At the r2SCAN meta-GGA level, NaSm3GeS7 (space group P63, No. 173) (for T = 600 K) shows a percentage ratio of third-order to harmonic forces under classical thermal sampling of 24, a percent of heat-carrying phonon scattering due to four-phonon processes of 9 and an off-diagonal contribution to lattice thermal conductivity in percent of 23.
At the r2SCAN meta-GGA level, Y2TaPt3Si4 (space group P-4m2) shows an interband contribution to ε2 at 0.5 eV of 23, an interband contribution to ε2 at 0.75 eV of 28, an interband contribution to ε2 at 1 eV of 33, an interband contribution to ε2 at 1.25 eV of 27, an interband contribution to ε2 at 1.5 eV of 26 and an interband contribution to ε2 at 2 eV of 21.
At the HSE06 hybrid DFT level, Zn3BeS4 (space group R3m, No. 160) shows a calculated VBM–CBM gap of 3.83 eV.
According to DD-RSH-CAM, indium on the barium site (In(Ba)) in Ba3In2P4 (space group C2/c, No. 15) (on the 4e position, fractional coordinates 0, 0.1, 0.25) (remark: further charges may be stable) has a (+1/0) defect level above the top of the valence band of 0.85 eV, a (+1/0) defect level below the bottom of the conduction band of 1.07 eV, a (0/-1) defect level above the top of the valence band of 0.90 eV and a (0/-1) defect level below the bottom of the conduction band of 1.02 eV.
At the r2SCAN meta-GGA level, Cd3SeF4 (space group Cc, No. 9) shows a Cd 4d PDOS per atom integrated over occupied states of 10, a Cd 4d-band center vs. VBM (occupied states) of -6.49 eV, a Se 4p PDOS per atom integrated over occupied states of 5.1, a Se 4p-band center vs. VBM (occupied states) of -0.81 eV, a F 2p PDOS per atom integrated over occupied states of 5.8 and a F 2p-band center vs. VBM (occupied states) of -3.16 eV.
At the r²SCAN+rVV10 level, Fd-3m TiW(110) [bcc (110)] on P212121 Ag2SiO3(011) (remark: this method failed a lab check: work of separation) shows a separation work of 3.26 J/m^2.
At the HSE06 hybrid DFT level, a carbon-on-oxygen substitution (C(O)) in beryllium oxide (BeO) (space group P42/mnm, No. 136) shows a (+1/0) defect level above the top of the valence band of 2.61 eV, a (+1/0) defect level below the bottom of the conduction band of 6.53 eV, a (0/-1) defect level above the top of the valence band of 4.29 eV, a (0/-1) defect level below the bottom of the conduction band of 4.85 eV, a (-1/-2) defect level above the top of the valence band of 4.84 eV and a (-1/-2) defect level below the bottom of the conduction band of 4.30 eV.
According to r2SCAN meta-GGA, La7Co2Ag2 (space group Imm2, No. 44) has a La 5d PDOS per atom integrated over occupied states of 2.3, an occupied La 5d band centre relative to EF of -1.37 eV, a La 4f PDOS per atom integrated over occupied states of 0.1, an occupied La 4f band centre relative to EF of -1.14 eV, a Co 3d PDOS per atom integrated over occupied states of 7.9 and an occupied Co 3d band centre relative to EF of -1.43 eV.
According to r2SCAN meta-GGA, Sn3ZrSe8 (space group P-3m1, No. 164) has an electron band mass of 0.53 m₀.
According to r2SCAN meta-GGA, SrCaGaGeN (space group P21/m, No. 11) (for T = 600 K) has a cutoff frequency for 50% of the phonon heat transport of 54 cm^-1 and a cutoff frequency for 90% of the phonon heat transport of 110 cm^-1.
At the r²SCAN+rVV10 with HSE06 band edges level, tetragonal AgAlS2(101)/cubic CaF2(110), fit 2 shows a hole barrier from AgAlS2 into CaF2 of 4.65 eV and an electron barrier from CaF2 into AgAlS2 of -1.65 eV.
According to r2SCAN meta-GGA, Ta4SiC2As (space group P-6m2, No. 187) has a Ta 5d PDOS per atom integrated over occupied states of 4.0, an occupied Ta 5d band centre relative to EF of -4.00 eV, a Si 3p PDOS per atom integrated over occupied states of 2.9, an occupied Si 3p band centre relative to EF of -3.43 eV, a C 2p PDOS per atom integrated over occupied states of 3.3 and an occupied C 2p band centre relative to EF of -5.26 eV.
According to HSE06 with spin–orbit coupling, electrons in strontium metatantalate (SrTa2O6) (space group P4/mmm, No. 123) has a S at carrier concentration 1e+18 cm⁻³ and T = 600 K of -558 uV/K, a S at carrier concentration 1e+19 cm⁻³ and T = 600 K of -361 uV/K, a S at carrier concentration 1e+20 cm⁻³ and T = 600 K of -176 uV/K and a S at carrier concentration 1e+21 cm⁻³ and T = 600 K of -46 uV/K.
According to r²SCAN with spin–orbit coupling, holes in Sr2FeH6 (space group Fm-3m, No. 225) (remark: The undoped crystal's own electrons and holes change the coefficient by 10 μV/K or more up to 10¹⁸ per cm³ at 900 K, and the second set's often at heavier doping and lower temperature too. Those values hang on the gap, and on giving electrons and holes the same relaxation time. r2SCAN usually makes a gap too narrow. HSE06 gives these bands a gap of 3.68 eV; The holes are so heavy that they may hop rather than move in bands, which the calculation assumes) has a S at carrier concentration 1e+18 cm⁻³ and T = 300 K of 888 uV/K, a S at carrier concentration 1e+19 cm⁻³ and T = 300 K of 690 uV/K, a S at carrier concentration 1e+20 cm⁻³ and T = 300 K of 492 uV/K and a S at carrier concentration 1e+21 cm⁻³ and T = 300 K of 298 uV/K.
According to r2SCAN meta-GGA, Er2Fe3Si5 (space group P4/mnc, No. 128) (remark: metallic, and in good metals electrons carry most of the heat) has a ratio of bulk to shear moduli (K/G) of 1.28, a compressional wave velocity of 6.19 km/s, a transverse sound velocity of 3.83 km/s, a Debye sound velocity vD of 4.22 km/s, a Debye temp. of 518 K and a κL,min of 1.3 W/(m·K).
At the r²SCAN+rVV10 level, terbium tritelluride (TbTe3) (space group Cmcm, No. 63) (remark: metallic, and in good metals electrons carry most of the heat) shows a ratio of bulk to shear moduli (K/G) of 1.85, a compressional wave velocity of 3.27 km/s, a transverse sound velocity of 1.83 km/s, a Debye sound velocity vD of 2.04 km/s, a Debye temp. of 195 K and a κL,min of 0.40 W/(m·K). In the lab, it shows a Debye temperature of 180 K (approximate value).
At the r²SCAN with spin–orbit coupling level, holes in C6H6BrCdNO3 (space group P-1) (remark: The holes are so heavy that they may hop rather than move in bands, which the calculation assumes) shows a maximum power factor per unit relaxation time (PF/τ) at room temperature of 8.8 ×10¹⁰ W/(m K² s), a maximum power factor per unit relaxation time (PF/τ) at 600 K of 9.6 ×10¹⁰ W/(m K² s) and a maximum power factor per unit relaxation time (PF/τ) at 900 K of 9.0 ×10¹⁰ W/(m K² s).
At the r²SCAN+rVV10 level, NaSbSe2 (space group C2/c, No. 15) shows an average volume per atom of 26.4 Å³ per atom.
According to r2SCAN meta-GGA, trigonal thallium molybdate has a Tl 6s PDOS per atom integrated over occupied states of 1.8, a Tl 6s-band center vs. VBM (occupied states) of -2.78 eV, a Tl 6p PDOS per atom integrated over occupied states of 0.5, a Tl 6p-band center vs. VBM (occupied states) of -3.03 eV, a Mo 4d PDOS per atom integrated over occupied states of 3.5 and a Mo 4d-band center vs. VBM (occupied states) of -4.02 eV.
According to HSE06 with spin–orbit coupling, holes in MgHf2O5 (space group Cmcm, No. 63) has a S at carrier concentration 1e+18 cm⁻³ and T = 300 K of 620 uV/K, a S at carrier concentration 1e+19 cm⁻³ and T = 300 K of 422 uV/K, a S at carrier concentration 1e+20 cm⁻³ and T = 300 K of 231 uV/K and a S at carrier concentration 1e+21 cm⁻³ and T = 300 K of 77 uV/K.
At the r²SCAN+rVV10 level, cubic Na2O(110) deposited on orthorhombic MoO3(100) shows a separation work of 0.721 J/m^2, a shortest nearest-neighbor distance across the interface of 2.27 Å and an interface dipole barrier of -2.56 eV.
At the r²SCAN+rVV10 level, tetragonal BaAu2O4(112) deposited on cubic CaF2(110) shows a shortest nearest-neighbor distance across the interface of 2.05 Å.
At the DFT-LDA level, a neutral vacant cobalt site (Vac(Co)) (13-fold site) in Ti5Co6Cu (space group C2/m, No. 12) (24-site supercell) shows a density of states within about 0.4 eV of the Fermi energy of 0.875 states/eV per atom.
At the r2SCAN meta-GGA level, Y2CuB2 (space group Cmmm, No. 65) shows a B-site Vzz of -1.23 ×10²¹ V/m², a B-site field-gradient asymmetry parameter of 0.07, a magnitude of the B quadrupole coupling constant of 1.21 MHz and a frequency of the uppermost B NQR line of 0.604 MHz.
According to r2SCAN meta-GGA, Bi4S3F6 (space group I-43d, No. 220) has a calculated VBM–CBM gap of 1.03 eV.
According to r²SCAN+rVV10, Ni3GaTe2 (space group P63/mmc, No. 194) has a compression modulus of 57 GPa.
At the r2SCAN meta-GGA level, Y2Ni2Au (space group P4/mbm, No. 127) shows a volume-normalized absorption cross section of a small nanosphere in water (400–700 nm) of 19 μm²/μm³ and a volume-normalized absorption cross section of a small nanosphere in water (700–1350 nm) of 5.4 μm²/μm³.
According to DFT-LDA, GeSb2Se2Te2 (space group R-3m, No. 166) (remark: without LO-TO splitting) has a highest phonon wavenumber at q = 0 (without LO–TO splitting) of 174 cm^-1.
According to r2SCAN meta-GGA, Pa3Pd2Si4 (space group C2/m, No. 12) has a calculated VBM–CBM gap of 0.00 eV.
According to r²SCAN+U, ferric arsenate (FeAsO4) (space group I-4, No. 82) has an O 2p PDOS per atom integrated over occupied states of 5.0 and an O 2p-band center vs. VBM (occupied states) of -2.11 eV.
At the r²SCAN+rVV10 level, C13H8BrI2NO (space group P-1) shows a magnitude of the N quadrupole coupling constant of 3.82 MHz, a frequency of the uppermost N NQR line of 2.87 MHz, a Br-site Vzz of 73.2 ×10²¹ V/m², a Br-site field-gradient asymmetry parameter of 0.07, a magnitude of the Br quadrupole coupling constant of 546 MHz and a frequency of the uppermost Br NQR line of 273 MHz.
At the r2SCAN meta-GGA level, Ca4Zn3Ge (space group R-3m, No. 166) shows a bandwidth of hyperbolic dispersion of 0.00 eV and an avg. Im ε_inter for λ from 800 to 2500 nm of 19.